Simulation summary

Calculations on BiPbO₂F(001) surface (P2₁/m) (t_film = 14.4 Å) with DFT-PBEsol yield a CBM depth below vacuum of 2.31 eV.
With rev-vdW-DF2, we obtain for the (010) surface of GaAl2N3 (Cc) (14.1 Å film) a CBM depth below vacuum of 3.42 eV.
With DFT-HSE06, we obtain for manganese tungstate(010) surface (P2/c) (terminated by 2 O over Mn, from the bulk band edges) a CBM depth below vacuum of 3.19 eV.
With DFT-r2SCAN, we obtain for the (100) surface of Sc2Mo3O12 (Pbcn) (ending in O over O and MoO, from the bulk band edges) a CBM depth below vacuum of 4.52 eV.
With r2SCAN+U, we obtain for Fe₂Na₄O₅(001) surface (P2₁/c) (terminated by 2 Na over 2 O, from the bulk band edges) a CBM depth below vacuum of 1.21 eV.
Calculations on antifluorite rubidium sulfide(111) surface (terminated by Rb over S, from the bulk band edges) with DFT-HSE06 yield a CBM depth below vacuum of 0.45 eV.
With r2SCAN+U, we obtain for the (01-11) surface of Sr3Cr2MoO9 (P-3m1) (ending in Cr2MoO6 over Sr3O3, from the bulk band edges) a CBM depth below vacuum of 3.93 eV.
Calculations on cesium tetrachlorogallate(100) surface (Pnma) (terminated by Cl over Cs, from the bulk band edges) with r2SCAN+rVV10 yield a CBM depth below vacuum of 2.20 eV.
Calculations on CuBaF₄(110) surface (Cmc2₁) (terminated by F over Ba, from the bulk band edges) with DFT-r2SCAN yield a CBM depth below vacuum of 3.61 eV.
Calculations on cubic zirconium(IV) nitride(110) surface (terminated by a half-occupied layer of Zr over ZrN, from the bulk band edges) with DFT-HSE06 yield a CBM depth below vacuum of 1.66 eV.
Calculations on the (110) surface of Sb6S2Te7 (C2/m) (8.2 Å film) with HSE12 yield a CBM depth below vacuum of 4.23 eV.
With DFT-PBEsol, we obtain for the (010) surface of LuYO4 (Cm) (7.3 Å film) a CBM depth below vacuum of 1.55 eV.
With DFT-HSE06, we obtain for strontium aluminate(100) surface (C2) (terminated by Sr over 2 O, from the bulk band edges) a CBM depth below vacuum of 0.51 eV.
With DFT-HSE06, we obtain for lead zirconate(100) surface (Amm2) (terminated by a half-occupied layer of PbO over ZrO₂, from the bulk band edges) a CBM depth below vacuum of 2.56 eV.
Calculations on Fe₃Ca₂O₈(010) surface (P1̄) (terminated by O over O and Fe, from the bulk band edges) with r2SCAN+U yield a CBM depth below vacuum of 4.82 eV.
With HSE06@PBE, we obtain for a 2D slab of ZnSnSe₂ (biaxial in-plane strain ε = +2.4%) (remark: doubtful) a CBM depth below vacuum of 4.25 eV.